Ti<sub>4</sub>IrCo [P4/mmm, #123] / SOGGA / DOS within ~0.4 eV of E<sub>F</sub>: 0.773 states/eV per atom / spin polarisation of the electronic states near the Fermi level: -0.19 % / maximum local spin moment: 0.315 μ_B
MnOs<sub>6</sub>Al<sub>5</sub> [Cmmm, #65], on the lattice of MnFe6Al5 / PBEsol / DOS within ~0.4 eV of E<sub>F</sub>: 0.497 states/eV per atom
Hf<sub>3</sub>WO<sub>8</sub> [P2, #3] / PBEsol / DOS within ~0.4 eV of E<sub>F</sub>: 0.516 states/eV per atom
HgO<sub>2</sub> [Pa-3, #205], at 10 GPa / WC / DOS within ~0.4 eV of E<sub>F</sub>: 0.259 states/eV per atom
Cu<sub>5</sub>AlP [P4/mmm, #123] / HSE06 / DOS within ~0.4 eV of E<sub>F</sub>: 0.229 states/eV per atom
Ba4Au2CuAgAs4 [Imm2] / rMS-RPBEl / DOS within ~0.4 eV of E<sub>F</sub>: 0.140 states/eV per atom
Ir<sub>3</sub>NiB<sub>3</sub> [R-3, #148] / r²SCAN / DOS within ~0.4 eV of E<sub>F</sub>: 0.345 states/eV per atom
CrCuBaAs2 [I-4m2, No. 119], neutral Cr on the Cu site (Cr_Cu), periodic cell with 25 atoms / PBEsol (remark: doubtful) / DOS within ~0.4 eV of E<sub>F</sub>: 0.545 states/eV per atom / spin polarisation of the electronic states near the Fermi level: 46.73 % / net magnetic moment of the simulation cell (spin only): 10.7 μ_B / maximum local spin moment: 2.652 μ_B